Calculated properties

formula & method & remark & ideal work of separation [J m-2] \\
\hline
cubic Ir(100)/tetragonal CdZnTe2(001) [zincblende (100)] junction & r²SCAN+rVV10 & this method failed a lab check: work of separation & 2.59 \\